{"compound": "mertieite (Pd₈Sb₃)", "method": "DFT-r2SCAN", "mean Bader basin volume (Pd) [Å³]": 16.6, "mean Bader basin volume (Sb) [Å³]": 17.1}
{"compound": "SnV₄S₈", "space_group": "F4̄3m", "method": "DFT-r2SCAN", "mean Bader basin volume (Sn) [Å³]": 18.5, "mean Bader basin volume (V) [Å³]": 9.6, "mean Bader basin volume (S) [Å³]": 24.0}
{"compound": "La₆Fe₂Au", "space_group": "Immm", "method": "DFT-r2SCAN", "mean Bader basin volume (La) [Å³]": 29.3, "mean Bader basin volume (Fe) [Å³]": 24.0, "mean Bader basin volume (Au) [Å³]": 39.3}
{"compound": "NiFeSe₂", "space_group": "P4̄m2", "method": "r2SCAN+rVV10", "mean Bader basin volume (Ni) [Å³]": 12.8, "mean Bader basin volume (Fe) [Å³]": 11.5, "mean Bader basin volume (Se) [Å³]": 26.3}
{"compound": "BaPd5Ge3", "space_group": "Cmcm", "method": "DFT-r2SCAN", "mean Bader basin volume (Ba) [Å³]": 26.2, "mean Bader basin volume (Pd) [Å³]": 18.7, "mean Bader basin volume (Ge) [Å³]": 16.6}
{"compound": "Ba₂Pt₄InSn₃", "space_group": "P4̄m2", "method": "DFT-r2SCAN", "mean Bader basin volume (Ba) [Å³]": 25.4, "mean Bader basin volume (Pt) [Å³]": 27.1, "mean Bader basin volume (In) [Å³]": 20.1, "mean Bader basin volume (Sn) [Å³]": 21.2}
{"compound": "Ba₂Ag₄Ga₃Ge", "space_group": "P4̄m2", "method": "DFT-r2SCAN", "mean Bader basin volume (Ba) [Å³]": 26.6, "mean Bader basin volume (Ag) [Å³]": 23.9, "mean Bader basin volume (Ga) [Å³]": 20.8, "mean Bader basin volume (Ge) [Å³]": 23.4}
{"compound": "MgZnMnF₆", "space_group": "P3̄1c", "method": "r2SCAN+U", "mean Bader basin volume (Mg) [Å³]": 4.4, "mean Bader basin volume (Zn) [Å³]": 8.5, "mean Bader basin volume (Mn) [Å³]": 10.2, "mean Bader basin volume (F) [Å³]": 13.7}
{"compound": "Sr₄NiAu", "space_group": "C2/c", "method": "DFT-r2SCAN", "mean Bader basin volume (Sr) [Å³]": 28.5, "mean Bader basin volume (Ni) [Å³]": 52.5, "mean Bader basin volume (Au) [Å³]": 44.9}
{"compound": "TlMoOI₄", "space_group": "C2", "method": "r2SCAN+U+rVV10", "mean Bader basin volume (Tl) [Å³]": 30.0, "mean Bader basin volume (Mo) [Å³]": 13.5, "mean Bader basin volume (O) [Å³]": 14.2, "mean Bader basin volume (I) [Å³]": 41.8}
{"compound": "BaSrCuGe₃", "space_group": "Fmmm", "method": "DFT-r2SCAN", "mean Bader basin volume (Ba) [Å³]": 27.2, "mean Bader basin volume (Sr) [Å³]": 20.8, "mean Bader basin volume (Cu) [Å³]": 20.7, "mean Bader basin volume (Ge) [Å³]": 27.8}
{"compound": "Ba₂LuUO₆", "space_group": "I4/m", "method": "r2SCAN+U", "mean Bader basin volume (Ba) [Å³]": 23.6, "mean Bader basin volume (Lu) [Å³]": 11.6, "mean Bader basin volume (U) [Å³]": 14.9, "mean Bader basin volume (O) [Å³]": 14.6}
{"compound": "Pd₆GeBi", "space_group": "P4/mmm", "method": "DFT-r2SCAN", "mean Bader basin volume (Pd) [Å³]": 16.0, "mean Bader basin volume (Ge) [Å³]": 13.7, "mean Bader basin volume (Bi) [Å³]": 18.8}
{"compound": "tetragonal SrCrO3", "space_group": "P4/mmm", "method": "r2SCAN+U", "mean Bader basin volume (Sr) [Å³]": 14.7, "mean Bader basin volume (Cr) [Å³]": 6.6, "mean Bader basin volume (O) [Å³]": 11.4}
{"compound": "SrLu₂F₈", "space_group": "C2/m", "method": "DFT-r2SCAN", "mean Bader basin volume (Sr) [Å³]": 16.3, "mean Bader basin volume (Lu) [Å³]": 11.1, "mean Bader basin volume (F) [Å³]": 12.7}
{"compound": "Tl₄CeSe₄", "space_group": "C2/m", "method": "r2SCAN+rVV10", "mean Bader basin volume (Tl) [Å³]": 31.3, "mean Bader basin volume (Ce) [Å³]": 19.7, "mean Bader basin volume (Se) [Å³]": 32.1}
{"compound": "MgGeS₃", "space_group": "C2/m", "method": "r2SCAN+rVV10", "mean Bader basin volume (Mg) [Å³]": 6.2, "mean Bader basin volume (Ge) [Å³]": 13.1, "mean Bader basin volume (S) [Å³]": 30.2}
{"compound": "Hf3TiRh2", "space_group": "P4mm", "method": "DFT-r2SCAN", "mean Bader basin volume (Hf) [Å³]": 16.6, "mean Bader basin volume (Ti) [Å³]": 11.9, "mean Bader basin volume (Rh) [Å³]": 21.8}
{"compound": "CsSnAs", "space_group": "C2/m", "method": "r2SCAN+rVV10", "mean Bader basin volume (Cs) [Å³]": 36.3, "mean Bader basin volume (Sn) [Å³]": 29.8, "mean Bader basin volume (As) [Å³]": 35.5}
{"compound": "BaLaCuTiO6", "space_group": "Pmma", "method": "DFT-r2SCAN", "mean Bader basin volume (Ba) [Å³]": 19.9, "mean Bader basin volume (La) [Å³]": 17.6, "mean Bader basin volume (Cu) [Å³]": 7.1, "mean Bader basin volume (Ti) [Å³]": 6.8, "mean Bader basin volume (O) [Å³]": 11.6}
{"compound": "Pd₃AgAu", "space_group": "C2/m", "method": "DFT-r2SCAN", "mean Bader basin volume (Pd) [Å³]": 15.5, "mean Bader basin volume (Ag) [Å³]": 15.0, "mean Bader basin volume (Au) [Å³]": 17.6}
{"compound": "NiCrCl₆", "space_group": "P3̄1m", "method": "r2SCAN+U+rVV10", "mean Bader basin volume (Ni) [Å³]": 9.3, "mean Bader basin volume (Cr) [Å³]": 8.7, "mean Bader basin volume (Cl) [Å³]": 26.7}
{"compound": "Ag5InSn", "space_group": "C2/c", "method": "DFT-r2SCAN", "mean Bader basin volume (Ag) [Å³]": 18.6, "mean Bader basin volume (In) [Å³]": 19.3, "mean Bader basin volume (Sn) [Å³]": 22.2}
{"compound": "SrHgBr₄", "space_group": "I4₁/a", "method": "r2SCAN+rVV10", "mean Bader basin volume (Sr) [Å³]": 19.3, "mean Bader basin volume (Hg) [Å³]": 23.4, "mean Bader basin volume (Br) [Å³]": 36.6}